{"compound": "cubic Fr2MoI6", "space_group": "Fm-3m, cubic", "method": "hybrid DFT (HSE06)", "theoretical min. direct gap [eV]": 0.52}
{"compound": "tetragonal Zr4CoRh", "space_group": "P4/mmm, tetragonal", "system": "1/1 superlattice", "method": "WC", "theoretical bandgap energy [eV]": 0.00}
{"compound": "orthorhombic Rb(H2SeO3)(HSeO3)", "space_group": "P2_12_12_1, orthorhombic", "system": "using the r²SCAN-relaxed structure", "method": "G0W0 from r²SCAN, plus r²SCAN's shift by spin-orbit coupling", "theoretical bandgap energy [eV]": 7.11, "measured": "optical gap 4.84 eV (single crystal, 293 K, optical absorption edge)"}
{"compound": "tetragonal Pd6InSb", "space_group": "P4/mmm, tetragonal", "method": "hybrid DFT (HSE06)", "theoretical bandgap energy [eV]": 0.00}
{"compound": "Ti3ON", "space_group": "Imm2", "system": "(011) surface", "method": "DFT-LDA", "E_surf [J/m²]": 2.41}
{"compound": "cubic Er4Rh7Sb6", "space_group": "Im-3m, cubic", "method": "DFT (r2SCAN)", "remark": "without LO-TO splitting", "top zone-centre optical mode [cm⁻¹]": 218}
{"compound": "tetragonal FeCo", "space_group": "P4/mmm, tetragonal", "system": "non-spin-polarized", "method": "DFT (r2SCAN)", "E_f [eV/atom]": 0.61}
{"compound": "tetragonal HfMoN", "space_group": "P4/nmm, tetragonal", "method": "Eliashberg theory (on r²SCAN's linear response, with PBEsol's spin-orbit correction)", "γ (r2SCAN, with SOC correction if any) [mJ/(mol K²)]": 3.26, "r2SCAN superconducting critical temperature from the anisotropic Eliashberg equations with any spin–orbit coupling (SOC) correction applied [K]": 0.4, "λep": 0.37, "isotropic Eliashberg Tc [K]": 0.2, "London magnetic penetration depth of the defect-free crystal (r2SCAN plus any SOC correction) [nm]": 46, "r2SCAN superconducting coherence length in the clean limit, including any spin-orbit correction [nm]": 2538}